Computed values

r2SCAN+rVV10 gives InAlSb₂ [P4̄m2] (at 300 K) a lattice thermal conductivity (a) of 17 W/(m K), a lattice thermal conductivity (b) of 17 W/(m K) and a lattice thermal conductivity (c) of 14 W/(m K).
r2SCAN gives ScZrCS [P6₃mc] a plasma frequency of 3.89 eV, a rms Fermi velocity of 4.79 ×10⁵ m/s, a resistivity times mean free path of 15.8 ×10⁻¹⁶ Ω m², a lowest plasma frequency of 1.28 eV, a highest plasma frequency of 4.68 eV and a resistivity times mean free path along best axis of 11.0 ×10⁻¹⁶ Ω m².
HSE06+D3 predicts that AgNCO [P2₁/m] has a lowest optical phonon at the zone centre (negative if imaginary) of 38.40 cm⁻¹.
r2SCAN with HSE06 band edges gives a carbon atom occupying a nitrogen lattice site in Ga₂₇As₂₆N [P1] a transition level above valence band (0/-1) of 0.02 eV and a transition level below conduction band (0/-1) of 1.04 eV.
r2SCAN gives MoO3 [P63] (at 600 K) a lattice thermal conductivity (a) of 3.7 W/(m K), a lattice thermal conductivity (b) of 3.7 W/(m K) and a lattice thermal conductivity (c) of 4.4 W/(m K).
r2SCAN gives NpGa3 [Pm-3m] a states at the Fermi level per eV per atom of its element (Np 6d) of 0.42, a states at the Fermi level per eV per atom of its element (Np 5f) of 0.81, a states at the Fermi level per eV per atom of its element (Ga 4s) of 0.045 and a states at the Fermi level per eV per atom of its element (Ga 4p) of 0.19.
r2SCAN+rVV10 predicts that MnVSb2O8 [Cmmm] (remark: doubtful: it includes the strain energy of another functional's geometry) has a formation energy of -1.97 eV/atom.
r2SCAN+U gives FeCrO₃ [R3̄] (at 300 K) a lattice thermal conductivity of 17 W/(m K), an isotopically pure lattice thermal conductivity of 17 W/(m K), a lattice thermal conductivity in 100 nm grains of 9.3 W/(m K), a lattice thermal diffusivity of 5.4 mm²/s, an isochoric heat capacity of 3.08 MJ/(m³ K) and a heat capacity weighted anharmonic linewidth percent of frequency of 1.2.
HSE06+SOC gives the interface of Ge₀.₃₄₃₇₅Si₀.₆₅₆₂₅ with Si on Si(110) an electron barrier from the first layer into the second of -0.084 eV, a hole barrier from the first layer into the second of 0.376 eV, a calculated first layer's gap of 0.831 eV and a calculated second layer's gap of 1.123 eV.
SCAN+rVV10 gives C10H24Cu2N4O8 [P-1] (at 0.5 GPa) (remark: not the ground state; doubtful) an electron effective mass of 5.15 m_e.
r2SCAN gives CrSbF6 [R-3] a density of 4.214 g/cm³, a mean distance to the nearest neighbour of 1.952 Å, a lattice constant a of 5.222 Å, a lattice constant c of 14.41 Å and a mean distance from the Cr site to its 6 nearest neighbours of 1.918 Å.
r2SCAN predicts that WH [P6₃/mmc] has a calculated band gap with spin-orbit coupling of 0.00 eV.
r2SCAN predicts that ScHfCuGa [F4̄3m] has a shear modulus of 44.2 GPa, a Young's modulus of 117 GPa, a Poisson ratio of 0.33, a density of 8.42 g/cm³, a hydrostatic bulk modulus of 112 GPa and a universal anisotropy index of 1.6.
r2SCAN predicts that La₃Zr₇Ir₄ [C2/m] has a mean Bader basin volume (La) of 23.4 Å³, a mean Bader basin volume (Zr) of 18.2 Å³ and a mean Bader basin volume (Ir) of 32.6 Å³.
r2SCAN predicts that Sc₆GeTe₃S₂ [C2/m] has a permittivity at 633 nm (ε1) of 2.8 and a permittivity at 633 nm (ε2) of 11.
r2SCAN+rVV10 with HSE06 band edges gives a vanadium atom occupying a copper lattice site in La₃Cu₃Bi₄ [I4̄3d] (in the growth that favours it most) (remark: further charges may be stable) a formation energy with Fermi level in mid gap of 1.57 eV.